First-principles data

1. Fe17O18 in P-1, No. 2: r2SCAN+U K0 166 GPa
2. ordered In0.5Ga0.25Al0.25Sb in P3m1, No. 156: PBEsol K0 47 GPa
3. low-temperature V3O5: r2SCAN+U K0 210 GPa [experiment: bulk modulus = 269 GPa (single crystal, isothermal, linear PV fit, diamond anvil cell XRD)]
4. Sn2ZnRh2 in P4/mbm, No. 127: r2SCAN K0 144 GPa
5. GaTi2B in P6_3/mmc, No. 194: PBEsol K0 122 GPa
6. PdNi6Fe5 in Cmmm, No. 65: r2SCAN K0 189 GPa
7. Fe4Mn8Y in Cm, No. 8: r2SCAN K0 81 GPa
8. PuCuAl in Imma: r2SCAN K0 82 GPa
9. Ga2TeSe2 in Cc: r2SCAN+rVV10 K0 32 GPa
10. Ca2OsH6 in Fm-3m: r2SCAN K0 63 GPa
11. VBaSbO6 in P312, No. 149: PET-OMAD-S (machine-learned potential) K0 90 GPa
12. Y3SbO7 in Cmcm: r2SCAN K0 170 GPa
13. In3AgY2 in Pmm2, No. 25: r2SCAN K0 69 GPa
14. HfZr2Ni3Al3 in Amm2: r2SCAN K0 151 GPa
15. ordered CdAlSi0.5Ge0.5O4F in C2, No. 5: SevenNet-0+D3(BJ) (machine-learned potential) K0 125 GPa
16. BeOs3Sc3Ge2 in P-62m, No. 189: r2SCAN K0 174 GPa